K2H7P3O9 (P-1) was studied in DFT (r2SCAN) (remark: without LO-TO splitting), where its top zone-centre optical mode equals 3046 1/cm.
Within r2SCAN+U, delafossite CuScO2 (R-3m) (remark: without LO-TO splitting) is found to have a top zone-centre optical mode of 693 1/cm.
Na2ZnSi3O8 (P2_1) was studied in DFT (r2SCAN) (remark: without LO-TO splitting), where its top zone-centre optical mode equals 1093 1/cm.
Ta4Cr (R-3m) was studied in hybrid DFT (HSE06) (remark: without LO-TO splitting), where its top zone-centre optical mode equals 258 1/cm.